At the DFT (r2SCAN) level, In$_{3}$Pt$_{4}$Y$_{2}$Si (space group #115) shows a plasma energy ħω_p of 3.93 eV, an rms band velocity at the Fermi level of 6.06 ×10⁵ m/s, a product of resistivity and mean free path of 19.9 ×10⁻¹⁶ Ω m², a smallest intraband plasma frequency of 2.22 eV, a largest principal plasma frequency of 4.55 eV and a resistivity × MFP along the best axis of 14.8 ×10⁻¹⁶ Ω m².

According to DFT (r2SCAN), Zn$_{2}$AuIr (space group #139) has a plasma energy ħω_p of 6.76 eV, an rms band velocity at the Fermi level of 10.1 ×10⁵ m/s, a product of resistivity and mean free path of 11.2 ×10⁻¹⁶ Ω m², a smallest intraband plasma frequency of 6.02 eV, a largest principal plasma frequency of 8.05 eV and a resistivity × MFP along the best axis of 7.81 ×10⁻¹⁶ Ω m².

At the DFT (r2SCAN) level, Pt$_{3}$RhNb$_{4}$ (space group #123) shows a plasma energy ħω_p of 6.05 eV, an rms band velocity at the Fermi level of 5.82 ×10⁵ m/s, a product of resistivity and mean free path of 8.35 ×10⁻¹⁶ Ω m², a smallest intraband plasma frequency of 4.54 eV, a largest principal plasma frequency of 6.68 eV and a resistivity × MFP along the best axis of 6.96 ×10⁻¹⁶ Ω m².

At the DFT (r2SCAN) level, Pt$_{3}$NiCa$_{2}$Sb$_{4}$ (space group #115) shows a plasma energy ħω_p of 3.95 eV, an rms band velocity at the Fermi level of 5.37 ×10⁵ m/s, a product of resistivity and mean free path of 18.5 ×10⁻¹⁶ Ω m², a smallest intraband plasma frequency of 3.49 eV, a largest principal plasma frequency of 4.16 eV and a resistivity × MFP along the best axis of 16.2 ×10⁻¹⁶ Ω m².

According to DFT (r2SCAN), Cu$_{5}$Hf$_{3}$ (space group #123) has a plasma energy ħω_p of 2.45 eV, an rms band velocity at the Fermi level of 3.00 ×10⁵ m/s, a product of resistivity and mean free path of 27.7 ×10⁻¹⁶ Ω m², a smallest intraband plasma frequency of 1.64 eV, a largest principal plasma frequency of 2.77 eV and a resistivity × MFP along the best axis of 22.8 ×10⁻¹⁶ Ω m².

According to r2SCAN+U, orthorhombic perovskite thulium nickelate has a plasma energy ħω_p of 1.89 eV, an rms band velocity at the Fermi level of 3.36 ×10⁵ m/s, a product of resistivity and mean free path of 49.1 ×10⁻¹⁶ Ω m², a smallest intraband plasma frequency of 1.77 eV, a largest principal plasma frequency of 1.96 eV and a resistivity × MFP along the best axis of 41.9 ×10⁻¹⁶ Ω m².

At the DFT (r2SCAN) level, CuPdSrAs$_{2}$ (space group #129) shows a plasma energy ħω_p of 3.80 eV, an rms band velocity at the Fermi level of 6.18 ×10⁵ m/s, a product of resistivity and mean free path of 21.7 ×10⁻¹⁶ Ω m², a smallest intraband plasma frequency of 2.44 eV, a largest principal plasma frequency of 4.32 eV and a resistivity × MFP along the best axis of 17.2 ×10⁻¹⁶ Ω m².

According to DFT (r2SCAN), Ba4Pd3Ag (space group Pmm2) has a plasma energy ħω_p of 2.89 eV, an rms band velocity at the Fermi level of 4.89 ×10⁵ m/s, a product of resistivity and mean free path of 30.9 ×10⁻¹⁶ Ω m², a smallest intraband plasma frequency of 2.65 eV, a largest principal plasma frequency of 3.20 eV and a resistivity × MFP along the best axis of 26.7 ×10⁻¹⁶ Ω m².

At the DFT (r2SCAN) level, SrAu4Al8Si (space group I4/mmm) shows a plasma energy ħω_p of 4.30 eV, an rms band velocity at the Fermi level of 8.05 ×10⁵ m/s, a product of resistivity and mean free path of 22.9 ×10⁻¹⁶ Ω m², a smallest intraband plasma frequency of 2.73 eV, a largest principal plasma frequency of 4.90 eV and a resistivity × MFP along the best axis of 17.7 ×10⁻¹⁶ Ω m².

According to DFT (r2SCAN), Ta$_{2}$Eu$_{3}$N$_{6}$ (space group #139) has a plasma energy ħω_p of 1.34 eV, an rms band velocity at the Fermi level of 1.23 ×10⁵ m/s, a product of resistivity and mean free path of 36.0 ×10⁻¹⁶ Ω m², a smallest intraband plasma frequency of 0.57 eV, a largest principal plasma frequency of 1.59 eV and a resistivity × MFP along the best axis of 25.8 ×10⁻¹⁶ Ω m².

According to DFT (r2SCAN), Sr5Cd4In (space group P4/mmm) has a plasma energy ħω_p of 4.49 eV, an rms band velocity at the Fermi level of 6.18 ×10⁵ m/s, a product of resistivity and mean free path of 16.7 ×10⁻¹⁶ Ω m², a smallest intraband plasma frequency of 4.17 eV, a largest principal plasma frequency of 4.64 eV and a resistivity × MFP along the best axis of 15.0 ×10⁻¹⁶ Ω m².

At the DFT (r2SCAN) level, La2Cu2Si3 (space group Cmcm) shows a plasma energy ħω_p of 2.22 eV, an rms band velocity at the Fermi level of 4.52 ×10⁵ m/s, a product of resistivity and mean free path of 48.7 ×10⁻¹⁶ Ω m², a smallest intraband plasma frequency of 1.25 eV, a largest principal plasma frequency of 2.67 eV and a resistivity × MFP along the best axis of 34.8 ×10⁻¹⁶ Ω m².